DFT results

With DFT-r2SCAN, we obtain for RuU3Na4N8 (R-3m, No. 166) a formation energy per atom of -0.93 eV/atom.
Calculations on Mg2NaCsP2 (P4mm, No. 99) with BEEF-vdW yield a formation energy per atom of -0.61 eV/atom.
Calculations on InCdTlBr4 (P2_1/m, No. 11) with r²SCAN+rVV10 yield a formation energy per atom of -0.88 eV/atom.
With DFT-HSE06, we obtain for Ba3LaAg4 (P4/mmm) (remark: doubtful: it includes the strain energy of another functional's geometry) a formation energy per atom of -0.23 eV/atom.